Calculated properties

r2SCAN+rVV10 predicts that C10H9BrN4S (space group #2) has an EFG V_zz (S) of 22.3 ×10²¹ V/m², an electric field gradient asymmetry η at the sulfur nucleus of 0.50, a S NQCC (absolute value) of 37.5 MHz, a highest ν_NQR(S) of 19.5 MHz, an EFG V_zz (Br) of 74.6 ×10²¹ V/m² and an electric field gradient asymmetry η at the bromine nucleus of 0.09.
DFT-HSE06 predicts that K2V3O8 (space group P4bm) has an optical dielectric constant of 3.15, a RI of 1.77, a n_max − n_min of 0.215, a below-gap reflectance of 0.078 and an electronic polarisability of 20.7 Å³ per formula unit.
DFT-r2SCAN gives Ni5As4 (space group #12) an interband ε_2 at 3 eV of 12 and an interband ε_2 at 5 eV of 7.8.
DFT-r2SCAN gives Y6PdAl2 (space group #136) a R at λ = 450 nm of 48 %, a R at λ = 550 nm of 54 %, a R at λ = 633 nm of 57 % and a R at λ = 650 nm of 57 %.
DFT-r2SCAN predicts that NiPt2 (space group #63) has a 3d-projected local density of states at the Fermi level per eV per nickel atom of 1.28 and a 5d-projected local density of states at the Fermi level per eV per platinum atom of 0.70.
DFT-r2SCAN gives LaNiAuAl5 (space group Imm2) an EFG V_zz (La) of 13.5 ×10²¹ V/m², an electric field gradient asymmetry η at the lanthanum nucleus of 0.06, a La NQCC (absolute value) of 67.0 MHz, a highest ν_NQR(La) of 14.4 MHz, an EFG V_zz (Ni) of 1.29 ×10²¹ V/m² and an electric field gradient asymmetry η at the nickel nucleus of 0.68.
DFT-HSE06 predicts that Ba2Cu2O5(100) surface (space group #33) (terminated by O (out of BaO), with Cu, Ba (out of BaO) and O beneath, from the bulk band edges) has a surface ionization potential (IP) of 5.54 eV.
r2SCAN+SOC gives holes in C4H7N8NaO3 (space group P-1) (remark: The holes are so heavy that they may hop rather than move in bands, which the calculation assumes) a Seebeck coefficient (1e+18 cm⁻³ doping, 900 K) of 786 uV/K, a Seebeck coefficient (1e+19 cm⁻³ doping, 900 K) of 588 uV/K, a Seebeck coefficient (1e+20 cm⁻³ doping, 900 K) of 389 uV/K and a Seebeck coefficient (1e+21 cm⁻³ doping, 900 K) of 188 uV/K.
DFT-r2SCAN gives Yb2Cr2C3(100) surface (space group #12) (C-terminated, with Cr beneath) a work function of 3.63 eV.
DFT-r2SCAN predicts that SrYF5 (space group P4/mmm) (on the lattice of SrLaF5) has a computed VBM–CBM gap of 6.57 eV.
r2SCAN+rVV10 predicts that TlUSeS2 (space group Pmmn) has a saturation magnetization of 0.089 T.
r2SCAN+rVV10 gives Na2UPuTe4 (space group #10) a magnitude of the U spin magnetic moment with spin-orbit coupling of 2.55 μB, a magnitude of the Pu spin magnetic moment with spin-orbit coupling of 4.88 μB and a net spin magnetisation including spin-orbit coupling of 7.75 μB per formula unit.
DFT-r2SCAN gives SrInAl (space group #46) a modulus of elasticity in shear of 30.2 GPa, an E of 73.6 GPa, a ν of 0.22, a ρ of 4.63 g/cc, a bulk modulus B of 43.6 GPa and an elastic anisotropy index Aᵁ of 0.24.
DFT-r2SCAN predicts that orthorhombic LaInO3 (space group Pnma) has a formation energy from the elements of -2.80 eV/atom.
r2SCAN+D3(BJ) gives In2Si2O7 (space group #12) (uniaxial [001] strain of -1%) a computed VBM–CBM gap of 3.68 eV.
DFT-r2SCAN gives Y3RuGa3Sn2 (space group P-62m) a 4d-projected local density of states at the Fermi level per eV per yttrium atom of 0.39, a 4d-projected local density of states at the Fermi level per eV per ruthenium atom of 0.32, a 4s-projected local density of states at the Fermi level per eV per gallium atom of 0.034, a 4p-projected local density of states at the Fermi level per eV per gallium atom of 0.17, a 5s-projected local density of states at the Fermi level per eV per tin atom of 0.004 and a 5p-projected local density of states at the Fermi level per eV per tin atom of 0.18.
DFT-r2SCAN gives BiGa2S4 (space group #126) a mean atomic volume of 24.9 Å³ per atom.
DFT-r2SCAN predicts that SrMnRuAs2 (space group #119) has a 3d orbital population per Mn atom (occupied states) of 5.7, an occupied Mn 3d band center relative to the Fermi level of -2.99 eV, a 4d orbital population per Ru atom (occupied states) of 7.5, an occupied Ru 4d band center relative to the Fermi level of -2.62 eV, a 4s orbital population per As atom (occupied states) of 1.7 and an occupied As 4s band center relative to the Fermi level of -11.75 eV.
r2SCAN with HSE06 band edges predicts that a lithium atom occupying a calcium lattice site in CaGeO3 (space group #2) (Wyckoff 2i, at 0.28 0.89 0.87 in direct coordinates) has a number of unpaired electrons in the +1 charge state of 0.00, a number of unpaired electrons in the 0 charge state of 1 and a number of unpaired electrons in the -1 charge state of 0.00.
MPB, on r2SCAN+rVV10 with the gap of HSE06 gives InSbSe (space group P21/m) a minimum center-to-center spacing of two waveguides at a wavelength of 1550 nm of 982 nm.
DFT-r2SCAN gives Y2ZnPdO6 (space group P21/c) a m* of holes at 22° from the normal to (100) of 2.1 m_0, a hole effective mass along b of 2.3 m_0 and an effective hole mass 3° away from the [10−1] direction of 3.3 m_0.
r2SCAN+rVV10 predicts that rhombohedral indium monoselenide (0001)/beryllium telluride (111)A, fit 2 has a W_sep of 0.349 J m⁻², a minimum atom–atom distance between film and substrate of 2.52 Å and an interface dipole potential step ΔV of -0.548 eV.
HSE06+D3(BJ) gives P substituting for S (next to 2 Ta and 1 W) in Ta3WS6Te2 (space group P1) (1 in 24) (remark: doubtful: the cells may differ in a second way, such as a distortion that only some of them made, so their differences needn't come from the stated change) a density of electronic states g(E) within roughly 0.4 eV on either side of the Fermi level of 0.325 states/eV per atom.
DFT-r2SCAN predicts that BaRh(SO4)2 (space group #2) has a m_h* (3° from a) of 4.5 m_0 and a hole mass 4° off the (010) normal of 45 m_0.
DFT-r2SCAN gives Mg3ZrCu4 (space group #166) a 4d-projected local density of states at the Fermi level per eV per zirconium atom of 1.11 and a 3d-projected local density of states at the Fermi level per eV per copper atom of 0.082.
DFT-r2SCAN predicts that LaZrTaO6 (space group #102) has a lowest zone-center optical phonon frequency (negative if imaginary) of -41.99 cm-1, a relative permittivity ε_r (electronic contribution, averaged over directions) of 4.621, a directionally averaged long-wavelength refractive index of 2.150 and a Δn (n_e − n_o) of 0.058.
DFT-r2SCAN predicts that N2H9InP2O8 (space group #43) has an average electronic dielectric constant of 2.64.
DFT-r2SCAN gives LaCu2In3 (space group P6/mmm) a modulus of elasticity in shear of 40.7 GPa, an E of 104 GPa, a ν of 0.28, a ρ of 7.89 g/cc, a bulk modulus B of 77.6 GPa and an elastic anisotropy index Aᵁ of 0.10.
r2SCAN+rVV10 predicts that Au4ICl3 (space group #35) has a m_dh* of 1.0 m_0, a N_V (300 K) of 2.7e+19 per cm³ and an energy separation between the two highest valence bands of 0.27 eV.
DFT-r2SCAN gives Ni4In5Sn3 (space group #215) a formation energy from the elements of -0.19 eV/atom.
DFT-r2SCAN predicts that CrPt9Sb2 (space group P4/mmm) has a g(E_F) of 0.49 per eV per atom.
r2SCAN+rVV10 gives CsAuCl2 (space group #166) an energy separation between the two highest valence bands of 0.00 eV.